{"compound": "yttrium palladium telluride (Y5Pd2Te2)", "space_group": "Cmce", "method": "r²SCAN+rVV10", "energy above the convex hull [meV/atom]": 21, "atomisation energy per atom [eV atom⁻¹]": 5.06, "DOS at the Fermi level [per eV per atom]": 0.84, "bare Sommerfeld coefficient [mJ/(mol K²)]": 17.73, "D_calc [g/cm3]": 6.44, "formation energy with SOC [eV atom⁻¹]": -1.094}
{"compound": "Nb4CuSn intermetallic", "space_group": "I422", "method": "PBEsol+DMFT", "γ [mJ/(mol K²)]": 11.982}
{"compound": "amorphous Sb20Ge15Se65", "method": "r²SCAN+rVV10", "remark": "a learned potential made the glass", "vibrational entropy at 300 K [k_B per atom]": 5.10, "E_ZPE [meV/atom]": 25.3}
{"compound": "iron aluminum germanide (FeAlGe)", "space_group": "P4/nmm", "method": "PBEsol+DMFT", "γ [mJ/(mol K²)]": 5.097}